Formula & Space group & Functional & Result \\
\hline
Sr3Zn4Sn4 & Immm, no. 71 & r²SCAN & Sr-4d N(EF) per eV per Sr atom 0.40; Zn-3d N(EF) per eV per Zn atom 0.006; Sn-5s N(EF) per eV per Sn atom 0.008; Sn-5p N(EF) per eV per Sn atom 0.24 \\
Sr5Ir6O18 & Im-3, no. 204 & r²SCAN & Sr-4d N(EF) per eV per Sr atom 0.053; Ir-5d N(EF) per eV per Ir atom 1.26; O-2p N(EF) per eV per O atom 0.29 \\
NiIrGa & Cm, no. 8 & r²SCAN & Ni-3d N(EF) per eV per Ni atom 0.69; Ir-5d N(EF) per eV per Ir atom 0.57; Ga-4s N(EF) per eV per Ga atom 0.027; Ga-4p N(EF) per eV per Ga atom 0.11 \\
AgAuTe & C2/m, no. 12 & r2SCAN+rVV10 & Ag-4d N(EF) per eV per Ag atom 0.030; Au-5d N(EF) per eV per Au atom 0.034; Te-5s N(EF) per eV per Te atom 0.003; Te-5p N(EF) per eV per Te atom 0.19 \\
AgIn5 & Cmmm, no. 65 & r²SCAN & Ag-4d N(EF) per eV per Ag atom 0.047; In-5s N(EF) per eV per In atom 0.14; In-5p N(EF) per eV per In atom 0.31 \\
WMn2Pd9 & P4/mmm, no. 123 & r²SCAN & W-5d N(EF) per eV per W atom 0.77; Mn-3d N(EF) per eV per Mn atom 0.14; Pd-4d N(EF) per eV per Pd atom 0.34 \\
CrCoB3 & Cmcm, no. 63 & r²SCAN & Cr-3d N(EF) per eV per Cr atom 0.87; Co-3d N(EF) per eV per Co atom 0.60; B-2p N(EF) per eV per B atom 0.088 \\
DyRh5Si3 & P63/m, no. 176 & r²SCAN & Dy-5d N(EF) per eV per Dy atom 0.38; Rh-4d N(EF) per eV per Rh atom 0.40; Si-3p N(EF) per eV per Si atom 0.19 \\
Zr2Ru5B2Sb & P4/mbm & r²SCAN & Zr-4d N(EF) per eV per Zr atom 0.31; Ru-4d N(EF) per eV per Ru atom 0.35; B-2p N(EF) per eV per B atom 0.11; Sb-5s N(EF) per eV per Sb atom 0.006; Sb-5p N(EF) per eV per Sb atom 0.071 \\
La2AgAu & Pmn21, no. 31 & r²SCAN & La-5d N(EF) per eV per La atom 0.85; La-4f N(EF) per eV per La atom 0.10; Ag-4d N(EF) per eV per Ag atom 0.033; Au-5d N(EF) per eV per Au atom 0.047 \\
Nb8Ir & Fmmm, no. 69 & r²SCAN & Nb-4d N(EF) per eV per Nb atom 0.75; Ir-5d N(EF) per eV per Ir atom 0.25 \\
Hf4GaSnC2 & P-6m2, no. 187 & r²SCAN & Hf-5d N(EF) per eV per Hf atom 0.39; Ga-4s N(EF) per eV per Ga atom 0.018; Ga-4p N(EF) per eV per Ga atom 0.17; Sn-5s N(EF) per eV per Sn atom 0.017; Sn-5p N(EF) per eV per Sn atom 0.16; C-2p N(EF) per eV per C atom 0.035 \\
CaYAl6 & Pmm2 & r²SCAN & Ca-3d N(EF) per eV per Ca atom 0.32; Y-4d N(EF) per eV per Y atom 0.79; Al-3p N(EF) per eV per Al atom 0.27 \\
LaCu2Ge2 & P4/nmm & r²SCAN & La-5d N(EF) per eV per La atom 0.46; La-4f N(EF) per eV per La atom 0.092; Cu-3d N(EF) per eV per Cu atom 0.14; Ge-4s N(EF) per eV per Ge atom 0.038; Ge-4p N(EF) per eV per Ge atom 0.39 \\
Sc2Pd8Te & P4/mmm, no. 123 & r²SCAN & Sc-3d N(EF) per eV per Sc atom 0.17; Pd-4d N(EF) per eV per Pd atom 0.16; Te-5s N(EF) per eV per Te atom 0.025; Te-5p N(EF) per eV per Te atom 0.58 \\
Sc4AgAl3 & I4/mmm, no. 139 & r²SCAN & Sc-3d N(EF) per eV per Sc atom 0.90; Ag-4d N(EF) per eV per Ag atom 0.13; Al-3p N(EF) per eV per Al atom 0.20 \\
Ba4MgIn2 & R-3m, no. 166 & r²SCAN & Ba-5d N(EF) per eV per Ba atom 0.71; In-5s N(EF) per eV per In atom 0.022; In-5p N(EF) per eV per In atom 1.71 \\
Zr2CoCu & Fm-3m, no. 225 & r²SCAN & Zr-4d N(EF) per eV per Zr atom 0.89; Co-3d N(EF) per eV per Co atom 0.23; Cu-3d N(EF) per eV per Cu atom 0.13 \\
Y8SbAs3Te4 & R-3m, no. 166 & r2SCAN+rVV10 & Te-5p N(EF) per eV per Te atom 0.085 \\
Y3Ga8 & C2/m & r²SCAN & Y-4d N(EF) per eV per Y atom 0.44; Ga-4s N(EF) per eV per Ga atom 0.014; Ga-4p N(EF) per eV per Ga atom 0.12 \\
La6Sb2TeSe3 & C2/m & r2SCAN+rVV10 & Se-4p N(EF) per eV per Se atom 0.046 \\
Zr2AuZn6 & P-3m1, no. 164 & r²SCAN & Zr-4d N(EF) per eV per Zr atom 1.35; Au-5d N(EF) per eV per Au atom 0.16; Zn-3d N(EF) per eV per Zn atom 0.013 \\
Pd4SbAs & Cmc21, no. 36 & r²SCAN & Pd-4d N(EF) per eV per Pd atom 0.18; Sb-5s N(EF) per eV per Sb atom 0.057; Sb-5p N(EF) per eV per Sb atom 0.29; As-4s N(EF) per eV per As atom 0.048; As-4p N(EF) per eV per As atom 0.36 \\
MgGa2Bi & P4/mmm & r²SCAN & Ga-4s N(EF) per eV per Ga atom 0.095; Ga-4p N(EF) per eV per Ga atom 0.27; Bi-6s N(EF) per eV per Bi atom 0.038; Bi-6p N(EF) per eV per Bi atom 0.33 \\